calcium vanadium carbide CaVC in C2/m by r2SCAN -> cell volume per atom 16 Å³ per atom
Sc4P3S in Cmmm, -0.8% (100) biaxial strain by SevenNet-0 (machine-learned potential) -> cell volume per atom 18 Å³ per atom
niobium selenide NbSe5 in Cmcm by vdW-DF3-opt2 -> cell volume per atom 25 Å³ per atom
strontium calcium lanthanum sulfide Sr2CaLaS4 in P2/m by r2SCAN+rVV10 (remark: metallic, and in good metals electrons carry most of the heat) -> K/G 1.60, longitudinal sound velocity v_L 5.47 km/s, shear sound velocity 3.20 km/s, average elastic wave velocity v_m 3.55 km/s, Debye temp. 359 K, glass limit of κ_lat 0.76 W m-1 K-1
Cd4TeSe3 in Pmm2 by HSE06 + SOC -> thermopower of the undoped material at 600 K assuming DOS-proportional scattering -970 μV K⁻¹, thermopower of the undoped material at 900 K assuming DOS-proportional scattering -648 μV K⁻¹
Ta5Sn intermetallic, film, in (010) orientation,, ≈14-Å-thick layer, film plane {110} in the underlying cubic frame, outermost Ta exchanged for W by r2SCAN -> WF 5.0 eV
Zr7SnO16 in P-1 by r2SCAN -> total magnetic moment per atom 0.0 Bohr magnetons per atom
rubidium thulium tungsten oxide RbTmW2O8 in P-3m1 by HSE06 (remark: 4f levels left out) -> calculated band gap 6.3 eV